Task: estimate the linear response in PBEsol result for rhombohedral V<sub>3</sub>Re<sub>4</sub>Si (R-3m).
Answer: electron-phonon coupling λ 0.49

Q: What does linear response in PBEsol give for orthorhombic BaPtCd<sub>2</sub> (Cmcm)?
A: The electron-phonon coupling λ is 0.40.

Task: estimate the linear response in PBEsol result for alpha-ThSi<sub>2</sub>.
Answer: electron-phonon coupling λ 0.60

Q: What does linear response in PBEsol give for cubic Ca<sub>2</sub>Pt (Fm-3m)?
A: The electron-phonon coupling λ is 0.08.

Q: What does linear response in PBEsol give for cubic Li<sub>2</sub>Ca (Fd-3m)?
A: The electron-phonon coupling λ is 0.23.

Q: What does linear response in PBEsol give for SrCd (Pm-3m)?
A: The electron-phonon coupling λ is 0.35.

Task: estimate the linear response in PBEsol result for hexagonal Zr<sub>6</sub>RuBi<sub>2</sub> (P-62m).
Answer: electron-phonon coupling λ 0.85

Task: estimate the linear response in PBEsol result for trigonal TiNb<sub>2</sub> (P-3m1).
Answer: electron-phonon coupling λ 1.23

Task: estimate the linear response in r2SCAN result for cubic Sc<sub>2</sub>BeAl (Fm-3m).
Answer: electron-phonon coupling λ 0.25

Q: What does linear response in r2SCAN give for Ti5AlC3H (R3m)?
A: The electron-phonon coupling λ is 0.33.

Q: What does linear response in PBEsol give for tetragonal PtMoS (P4/nmm)?
A: The electron-phonon coupling λ is 0.35.

Q: What does linear response in PBEsol give for beta′-AgZn (Pm-3m)?
A: The electron-phonon coupling λ is 0.37.

Q: What does linear response in PBEsol give for cubic Y<sub>3</sub>InO (Pm-3m)?
A: The electron-phonon coupling λ is 0.33.

Task: estimate the linear response in PBEsol result for Li3Ga4 (P-4m2).
Answer: electron-phonon coupling λ 0.32